Calculated properties

orthorhombic Co2FeMnGe2 in No. 26 by MACE-MPA-0 (machine-learned potential) (remark: doubtful: it relaxed to a cell whose proportions differ from the given one's by over 8%) → cell volume V 147.6 Å³, number of atoms in the cell 12